DFT results

ZnPdSrSi2 [I-4m2]
functional: r2SCAN
unit cell volume: 184.8 Å³
number of atoms in the cell: 10

Mg4Te2I3Br [Cm]
functional: HSE06+D3(BJ)
unit cell volume: 569.1 Å³
number of formula units Z: 2

Ga5N2PAs2 [R3m]
functional: PBEsol
unit cell volume (hexagonal axes): 520.9 Å³
number of formula units Z: 3
volume per atom: 17.36 Å³

NiTiAs [P6_3/mmc]
functional: AM05
unit cell volume: 81.02 Å³
number of atoms in the cell: 6

ZrGe2SiO8 [Pm]
functional: r2SCAN
unit cell volume (Z = 1): 117.7 Å³
volume per atom: 9.808 Å³

SnSrTe2 [P4/mmm]
functional: r2SCAN+rVV10
unit cell volume (Z = 1): 138.4 Å³
volume per atom: 34.59 Å³

Ti5Fe2GaC5 [P4/mmm]
functional: PBEsol
unit cell volume (Z = 1): 136.4 Å³
volume per atom: 10.49 Å³

GaRhZr [P-62m]
functional: PBEsol
unit cell volume (9 atoms): 148.6 Å³

PdTe2 (palladium ditelluride) [Pa-3]
functional: r2SCAN
unit cell volume (12 atoms): 296.3 Å³

Mg3Sc2Ca [P4/mmm]
functional: r2SCAN
unit cell volume: 154.3 Å³
number of formula units Z: 1
volume per atom: 25.72 Å³

Ni2Ge3O12C2 [C2/m]
functional: HSE06
unit cell volume (38 atoms): 402.8 Å³

InGa3S6 [Pnma]
functional: r2SCAN+rVV10
unit cell volume (40 atoms): 876.0 Å³

GeSi3C3Sn [R3m]
functional: PBEsol
unit cell volume (hexagonal axes, 24 atoms): 331.5 Å³

SnPbRb2GeSe4 [Cm]
functional: HSE06
unit cell volume (Z = 2): 571.8 Å³

pyrite-type PtP2 [Pa-3]
functional: AM05
unit cell volume: 183.8 Å³
number of formula units Z: 4

TiMo7 [Cmmm]
functional: EAM (force field)
unit cell volume (Z = 2): 253.3 Å³

CoPd6PtSi4 [P-62m]
functional: r2SCAN
unit cell volume (Z = 3): 503.6 Å³

Hg2PbF6 [Cmce]
functional: r2SCAN
unit cell volume: 552.6 Å³
number of formula units Z: 4

AcTe2S [Cmcm]
functional: r2SCAN+rVV10
unit cell volume: 485.6 Å³
number of atoms in the cell: 16

graphite (carbon) [P6_3/mmc]
functional: rev-vdW-DF2
unit cell volume: 35.04 Å³
number of atoms in the cell: 4

CrIr5 [Amm2]
functional: PBEsol
unit cell volume: 163.5 Å³
number of atoms in the cell: 12

ordered CdS0.5Te0.5 [P3m1]
functional: PET-OMat-S (machine-learned potential)
unit cell volume: 124.2 Å³
number of atoms in the cell: 4
volume per atom: 31.04 Å³

1:2 ordered perovskite barium cobalt tantalate
functional: r2SCAN
unit cell volume: 205.2 Å³
number of atoms in the cell: 15

YSeCl [Pmmn]
functional: HSE06+D3
unit cell volume (Z = 2): 175.1 Å³